Computed values

1. Pd6Au2BP (R-3): r²SCAN volume of the unit cell (hexagonal axes, Z = 3) 453.6 Å³, volume per atom 15.12 Å³
2. K<sub>4</sub>Ag<sub>3</sub>AuC<sub>8</sub> (#69): SevenNet-0 (machine-learned potential) volume of the unit cell (Z = 4) 1651 Å³
3. Mg<sub>4</sub>CuO<sub>5</sub> (#139): SevenNet-0 (machine-learned potential) volume of the unit cell (20 atoms) 192.5 Å³
4. Cr6CdGe (Pm-3): PBEsol volume of the unit cell 99.25 Å³, number of atoms in the cell 8